Compound & Space group & Theory & CV at 50 K [J/(mol K)] & CV at 100 K [J/(mol K)] & CV at 200 K [J/(mol K)] & CV at 298 K [J/(mol K)] & CV at 600 K [J/(mol K)] & CV at 1000 K [J/(mol K)] \\
\hline
rhombohedral ZnGaAsS & R3m & DFT-r2SCAN & 25.2 & 55.2 & 83.2 & 91.6 & 97.6 & 98.8 \\
MgCd2Se3 & Imm2 & r²SCAN+rVV10 & 58.2 & 102.6 & 133.8 & 141.6 & 147.6 & 148.8 \\
triclinic C8H20Br2CoO6 & P-1 & r²SCAN+rVV10 & 92 & 170 & 266 & 348 & 555 & 699 \\
Ba4Hf3O10 & I4/mmm & DFT-r2SCAN & 92 & 199 & 309 & 357 & 405 & 416 \\
tetragonal Sr3PbF8 & I4/mmm & DFT-r2SCAN & 61 & 160 & 248 & 274 & 293 & 296 \\
monoclinic C10H8CdN2O2S2 & P2_1/c & r²SCAN+rVV10 & 60 & 115 & 195 & 265 & 415 & 508 \\
orthorhombic ZrTiN & Pmmn & DFT-r2SCAN & 9.0 & 27.0 & 49.5 & 60.3 & 70.5 & 73.2 \\
monoclinic NaNbS6 & Cc & DFT-r2SCAN & 43.2 & 98.4 & 155.2 & 176.0 & 192.8 & 196.8 \\